Calculated properties

[DFT (r2SCAN)] VNi12Sn3 (space group P4/mmm, no. 123): V 3d PDOS at E_F (states/eV/V atom) = 0.45, Ni 3d PDOS at E_F (states/eV/Ni atom) = 0.26, Sn 5s PDOS at E_F (states/eV/Sn atom) = 0.004, Sn 5p PDOS at E_F (states/eV/Sn atom) = 0.20
[r²SCAN+rVV10] CsEuHgTe3 (space group Cmcm, no. 63): Eu 5d PDOS at E_F (states/eV/Eu atom) = 0.063, Eu 4f PDOS at E_F (states/eV/Eu atom) = 1.76, Hg 5d PDOS at E_F (states/eV/Hg atom) = 0.037, Te 5s PDOS at E_F (states/eV/Te atom) = 0.003, Te 5p PDOS at E_F (states/eV/Te atom) = 0.51
[r²SCAN+rVV10] Bi3AuSe2 (space group P-3m1, no. 164): Bi 6s PDOS at E_F (states/eV/Bi atom) = 0.029, Bi 6p PDOS at E_F (states/eV/Bi atom) = 0.51, Au 5d PDOS at E_F (states/eV/Au atom) = 0.068, Se 4p PDOS at E_F (states/eV/Se atom) = 0.28
[DFT (r2SCAN)] CrPt4CuGa2 (space group P4/mmm, no. 123): Cr 3d PDOS at E_F (states/eV/Cr atom) = 0.91, Pt 5d PDOS at E_F (states/eV/Pt atom) = 0.34, Cu 3d PDOS at E_F (states/eV/Cu atom) = 0.19, Ga 4s PDOS at E_F (states/eV/Ga atom) = 0.061, Ga 4p PDOS at E_F (states/eV/Ga atom) = 0.25
[DFT (r2SCAN)] Ca2Pt2In (space group C2/c, no. 15): Ca 3d PDOS at E_F (states/eV/Ca atom) = 0.18, Pt 5d PDOS at E_F (states/eV/Pt atom) = 0.15, In 5s PDOS at E_F (states/eV/In atom) = 0.030, In 5p PDOS at E_F (states/eV/In atom) = 0.63
[DFT (r2SCAN)] Pt2PdIn (space group I-4m2): Pt 5d PDOS at E_F (states/eV/Pt atom) = 0.60, Pd 4d PDOS at E_F (states/eV/Pd atom) = 0.37, In 5s PDOS at E_F (states/eV/In atom) = 0.048, In 5p PDOS at E_F (states/eV/In atom) = 0.23
[DFT (r2SCAN)] Sc2HfIr2 (space group P-3m1, no. 164): Sc 3d PDOS at E_F (states/eV/Sc atom) = 0.46, Hf 5d PDOS at E_F (states/eV/Hf atom) = 0.65, Ir 5d PDOS at E_F (states/eV/Ir atom) = 0.13
[DFT (r2SCAN)] Mg2In2Sn3 (space group Cmmm, no. 65): In 5s PDOS at E_F (states/eV/In atom) = 0.097, In 5p PDOS at E_F (states/eV/In atom) = 0.42, Sn 5s PDOS at E_F (states/eV/Sn atom) = 0.079, Sn 5p PDOS at E_F (states/eV/Sn atom) = 0.44